Simulation summary

r2SCAN+rVV10 with HSE06 band edges run on Pm-3m CsCl(110) on a Pnma CsPbBr3(010) substrate, fit 2 finished: valence band offset (CsCl relative to CsPbBr3) = -1.84 eV, conduction band offset (CsCl relative to CsPbBr3) = 3.08 eV
DFT-HSE06 run on Ga2Ge2O7 (P21/c), carriers: electrons finished: HSE06 electron effective mass along the lightest direction = 0.32 m₀, me* (HSE06, heaviest direction) = 0.34 m₀, assured m*_DOS,e (HSE06) = 0.32 m₀, HSE06 Fermi surface complexity factor for electrons = 1, assured Nv*K* for electrons (HSE06) = 1, HSE06 minimum direct CB1–CB2 splitting near the CBM = 2.22 eV
PET-OMat-S (machine-learned potential) run on Mn4GaAl (Cmmm), -3.6% biaxial strain in the (001) plane finished: mean atomic volume = 11.1 Å³/atom
r2SCAN with HSE06 band edges run on hexagonal-diamond germanium, Sb substitutional, optimal growth conditions for forming the defect (remark: further charges may be stable) finished: E_form at the VBM (q = +1) = 0.60 eV, E_form at the VBM (q = 0) = 0.98 eV, E_form at the VBM (q = -1) = 2.10 eV
HSE06+D3 run on Sb4As2S3 (P-3m1) finished: mean atomic volume = 23.0 Å³/atom
DFT-PBEsol run on PbGeSiN4 (Imma) finished: G_Hill = 128.1 GPa, isotropic Young's modulus in the Voigt–Reuss–Hill (VRH) scheme = 318.0 GPa, Poisson's ratio (Hill) = 0.242, longitudinal wave speed cL in a polycrystal = 6.940 km/s, polycrystalline transverse sound velocity = 4.051 km/s
DFT-r2SCAN run on Bi3SbO7 (Cmcm) finished: K0 = 142 GPa
DFT-r2SCAN run on LaSiO3F (P-62c) finished: mh (∥ ab) = 12 m₀, effective hole mass along the crystallographic c axis = 1.0 m₀
DFT (LDA) run on CaGe (Cmcm) (remark: without LO-TO splitting) finished: highest Γ-point phonon frequency = 230 cm^-1
r2SCAN+rVV10 run on C14H10N4O6Zn (P-1) finished: shear elastic modulus = 7.5 GPa, Young's modulus = 19.5 GPa, Poisson ratio = 0.29, volumetric mass density = 1.85 g/cm3, incompressibility K = 12.9 GPa, A^U = 3.8
DFT-r2SCAN run on InAg6Sb (Pmm2) finished: density of states at the Fermi level = 0.27 per eV per atom
DFT-r2SCAN run on AgH2F3 (C2/c) finished: electric field gradient Vzz at Ag = 5.87 ×10²¹ V/m², electric field gradient asymmetry η at the silver nucleus = 0.13, electric field gradient Vzz at H = 1.64 ×10²¹ V/m², electric field gradient asymmetry η at the hydrogen nucleus = 0.08, absolute value of the nuclear quadrupole coupling constant of hydrogen = 0.113 MHz, highest pure quadrupole resonance frequency of hydrogen = 0.087 MHz
r2SCAN+rVV10 run on PdKCsBr4 (Pmmm) finished: B/G = 1.83, longitudinal speed of sound = 2.44 km/s, transverse sound velocity = 1.37 km/s, average elastic wave velocity vm = 1.53 km/s, Debye temperature = 137 K, κ_min = 0.26 W/m·K
r2SCAN+SOC run on indium zinc sulfide (P-42m) finished: r2SCAN+SOC band gap = 1.93 eV; vs expt.: ZnIn2S4 (phase not stated): band gap 2.29 eV
MS-B86bl run on Hf2Ge (I4/mcm), (101) face, 8.2 Å thick film finished: work function = 3.43 eV
GW (G0W0@HSE06) run on KNaAu2Te2 (Amm2), on the lattice of KNaAu2Se2 finished: calculated electronic band gap = 2.20 eV
r2SCAN+rVV10 shifted to the HSE06 gap run on CsTl2PBr6 (R3m) finished: refractive index for 589 nm light polarised normal to the c axis = 2.33, RI at 589 nm (along c) = 2.43
DFT-r2SCAN run on MgCaO4 (P21/c), P-1 ordering, 67% unlike pairs finished: energy relative to the P21/c ordering = -0.010 meV atom⁻¹
r2SCAN+rVV10 run on As36Se64 glass (at.%) (remark: a learned potential made the glass) finished: gravimetric density = 4.374 g/cm3, Young's modulus = 13.592 GPa, mean number of nearest neighbours = 2.360, avg. bond length = 2.419 Å, formation energy = -0.027 eV atom⁻¹
r2SCAN+SOC run on alpha-stannous sulfide (Pnma), hole transport (remark: The undoped crystal's own electrons and holes change the coefficient by 10 μV/K or more up to 10¹⁸ per cm³ at 600 K and up to 10¹⁹ at 900 K, and the second set's often at heavier doping and lower temperature too. Those values hang on the gap, and on giving electrons and holes the same relaxation time. r2SCAN usually makes a gap too narrow. HSE06 gives these bands a gap of 0.66 eV) finished: Seebeck coefficient at 300 K and a carrier concentration of 1e+18 cm⁻³ = 405 μV/K, Seebeck coefficient at 300 K and a carrier concentration of 1e+19 cm⁻³ = 214 μV/K, Seebeck coefficient at 300 K and a carrier concentration of 1e+20 cm⁻³ = 75 μV/K, Seebeck coefficient at 300 K and a carrier concentration of 1e+21 cm⁻³ = 17 μV/K
DFT-r2SCAN run on Sn2Ag3Ge3P6 (I-43m) (remark: signs depend on the cell's orientation) finished: piezoelectric coefficient d14 = -0.1 pC/N
Boltzmann equation in the hybrid HSE06, with La's mass set to 24.3 run on La2Sn2O7 (Fd-3m), temperature: 300, grain: 20, mass of: La, mass: 24.3 finished: direction-averaged κL (20 nm grains, 300 K, HSE06 phonon BTE, one element's mass modified) = 3.12 W/m·K
DFT-r2SCAN run on GdSiO4H (P21/c) finished: H–O nearest-neighbor distance = 0.97 Å, Si–O nearest-neighbor distance = 1.61 Å, Gd–O nearest-neighbor distance = 2.26 Å
DFT-r2SCAN run on W3RhTl2O12 (C2/m) finished: W–O nearest-neighbor distance = 1.87 Å, Rh–O nearest-neighbor distance = 1.95 Å, Tl–O nearest-neighbor distance = 2.76 Å
r2SCAN+rVV10 with HSE06 band edges run on Mg(OH)2 on PtSeTe (remark: this method failed a lab check: barrier for holes) finished: valence band offset (PtSeTe relative to Mg(OH)2) = 0.927 eV
DFT-r2SCAN run on ZnPd2Ca2 (Immm) finished: electron-phonon coupling strength λ = 0.223, 300 K electron mean free path = 15.48 nm
DFT-HSE06 run on zinc-blende indium monophosphide (F-43m), C-vacancy pair (C_P–V_In) (remark: C_P–v_In(+1) can rearrange into a lower defect; C_P–v_In can rearrange into a lower defect) finished: total spin moment for q = +1 = 1 Bohr magnetons
PET-MAD-S 1.6 (machine-learned potential) run on SnAlMg4 (P4/mmm) finished: elastic stiffness coefficient c44 = 31.13 GPa, Poisson's ratio (Hill) = 0.244, longitudinal wave speed cL in a polycrystal = 5.366 km/s, polycrystalline transverse sound velocity = 3.124 km/s, θD from the mean sound velocity = 352.5 K
DD-RSH-CAM run on luzonite-type GaIn3As4 (P-43m), As monovacancy finished: (+/0) thermodynamic transition level above the valence band edge = 0.66 eV, (+/0) thermodynamic transition level below the conduction band edge = 0.00 eV
DFT-PBEsol run on Li2TaNbSe6 (R3) finished: mean atomic volume = 21.4 Å³/atom
DFT-r2SCAN run on NbAlBa2S6 (R-3m) finished: energy offset between the first and second valence bands = 0.25 eV
rVV10 run on PtPdSe4 (C2/m), -0.75% biaxial strain in the (100) plane finished: minimum optical phonon frequency ω_min at the Γ point (imaginary modes negative) = 82.75 cm^-1